MnBe6C2N2 (R-3m) / HSE / computed Eg: 2.43 eV
calcite-type VBO3 (R-3c) / HSEsol / computed Eg: 2.58 eV
Nb5Ru (P4/mmm), uniaxial strain ε = +0.8% along [100] / HSE / computed Eg: 0.00 eV
fluorite CdF2 (Fm-3m) / LAK / computed Eg: 3.73 eV [lab value: band gap 8.0 eV (cubic fluorite)]